According to DFT (PBE), rubidium auride (RbAu) (space group #221) has a ΔHf of -0.3 eV atom⁻¹. At the r2SCAN meta-GGA level, Li2Ba (space group #227) shows a ΔHf of 0.0 eV atom⁻¹. At the DFT (PBE) level, Ba2SrZrSn2O9 (space group #156) shows a ΔHf of -2.6 eV atom⁻¹. At the r2SCAN+rVV10 level, Nb2CI2 (space group #164) shows a ΔHf of -0.6 eV atom⁻¹. According to r2SCAN meta-GGA, ScPdSi (space group #189) has a ΔHf of -1.0 eV atom⁻¹. According to rev-vdW-DF2, MgCdPb2O4 (space group #99) has a ΔHf of -1.5 eV atom⁻¹. According to r2SCAN+rVV10, gallium antimonate (GaSbO4) (space group #109) has a ΔHf of -1.9 eV atom⁻¹. According to r2SCAN meta-GGA, ScMn3FeIr5 (space group I41md) has a ΔHf of -0.5 eV atom⁻¹. According to DFT (PBEsol), Mg3Be (space group #194) has a ΔHf of 0.2 eV atom⁻¹. At the r2SCAN meta-GGA level, Mn2CoAl (space group #216) shows a ΔHf of -0.3 eV atom⁻¹. At the r2SCAN meta-GGA level, K2NaAg3(CN)6 (space group P-31m) shows a ΔHf of 0.0 eV atom⁻¹. At the r2SCAN+rVV10 level, KSnP (space group #187) shows a ΔHf of -0.4 eV atom⁻¹. According to DFT (PBEsol), TmAlO3 (space group #194) has a ΔHf of -3.4 eV atom⁻¹. At the r2SCAN+rVV10 level, LaOs2Si2 (space group #139) shows a ΔHf of -0.7 eV atom⁻¹. At the DFT (PBEsol) level, TiNb2N3 (space group #187) shows a ΔHf of -1.4 eV atom⁻¹. According to r2SCAN meta-GGA, LiAsCl6 (space group #148) has a ΔHf of -0.9 eV atom⁻¹. At the HSEsol level, La3SbSe3 (space group #5) shows a ΔHf of -2.1 eV atom⁻¹. As measured, CdBr2 (R-3m) has a formation enthalpy of -1.092 eV/atom (298 K). According to vdW-DF3-opt2, CdCl2-type cadmium bromide (space group #166) has a ΔHf of -0.9 eV atom⁻¹. At the r2SCAN meta-GGA level, CaCuFe2O5 (space group #11) shows a ΔHf of -1.8 eV atom⁻¹. At the r2SCAN meta-GGA level, sodium cuprate(III) (NaCuO2) (space group #63) shows a ΔHf of -1.1 eV atom⁻¹. At the r2SCAN+U level, Cs2MoO(P2O7) (space group Pba2) shows a ΔHf of -2.4 eV atom⁻¹. At the DFT (PBE) level, CsRbPt (space group #194) shows a ΔHf of 0.0 eV atom⁻¹. According to r2SCAN meta-GGA, CaBN (space group I4/mmm) has a ΔHf of -1.0 eV atom⁻¹. According to r2SCAN+U, Cr2O3(AsO4) (space group #1) has a ΔHf of -1.7 eV atom⁻¹.